Calculated properties

WC gives zinc blende SnC a calculated electronic band gap of 0.75 eV. PET-OMat-S (machine-learned potential) gives Al4PSb3 [R3m] a V/N of 27.7 A^3/atom.